{"formula": "monoclinic Nb4P4SeS3", "sg": "No. 5", "xc": "SevenNet-0 (machine-learned potential)", "formation energy [eV atom⁻¹]": -0.83}
{"formula": "tetragonal intermetallic TiAlCu2", "sg": "No. 99", "xc": "DFT (PBEsol)", "formation energy [eV atom⁻¹]": -0.21}
{"formula": "orthorhombic scandium nickel silicide Sc5NiSi2", "sg": "No. 46", "xc": "r2SCAN meta-GGA", "formation energy [eV atom⁻¹]": -0.64}
{"formula": "Sc2MnCo4Al", "sg": "P4/mmm", "xc": "r2SCAN meta-GGA", "formation energy [eV atom⁻¹]": -0.29}